{"formula": "silica", "sg": "No. 33", "xc": "Tersoff (force field)", "unit cell volume [Å³]": 189.0, "number of atoms in the cell": 12, "volume per atom [Å³]": 15.75}
{"formula": "YCdZn2P3", "sg": "No. 36", "xc": "DFT (PBEsol)", "cell volume (Z = 4) [Å³]": 556.9}
{"formula": "MgSn(AsO4)2", "sg": "No. 12", "xc": "DFT (r2SCAN)", "unit cell volume (24 atoms) [Å³]": 294.2}
{"formula": "rhombohedral tungsten disulfide", "xc": "rev-vdW-DF2", "unit cell volume (hexagonal axes) [Å³]": 162.6, "number of atoms in the cell": 9}
{"formula": "HfZr3O8", "sg": "No. 15", "xc": "DFT (PBE)", "unit cell volume [Å³]": 547.6, "number of formula units Z": 4}
{"formula": "C11H24Cl6Tl2Te2", "sg": "No. 2", "xc": "r2SCAN+D3(BJ)-ATM", "unit cell volume [Å³]": 1231, "number of formula units Z": 2}
{"formula": "hexagonal diamond silicon", "xc": "DFT-LDA", "unit cell volume (4 atoms) [Å³]": 79.69}
{"formula": "Al3CrZr24N32", "sg": "No. 221", "xc": "DFT (r2SCAN)", "unit-cell volume (60 atoms) [Å³]": 730.8, "volume per atom [Å³]": 12.18}
{"formula": "rhodium triantimonide", "sg": "No. 204", "xc": "r2SCAN+rVV10", "cell volume V (32 atoms) [Å³]": 800.6}
{"formula": "ZrSe2", "sg": "R-3m", "xc": "rev-vdW-DF2", "cell volume (hexagonal axes) [Å³]": 460.3, "number of formula units Z": 6, "volume per atom [Å³]": 25.57}
{"formula": "CoNiCuAl3", "sg": "Amm2", "xc": "MACE-MPA-0 (machine-learned potential)", "unit cell volume (Z = 2) [Å³]": 150.0}
{"formula": "CaMo2O4", "sg": "I-4m2", "xc": "hybrid DFT (HSE06)", "unit cell volume [Å³]": 337.1, "number of formula units Z": 4, "volume per atom [Å³]": 12.04}